P-3m1 Ag2F(10-10) on I4/mmm Nd2O2Te(103) by r2SCAN+rVV10 (remark: this method failed a lab check: work of separation) => ideal work of separation 1.45 J m-2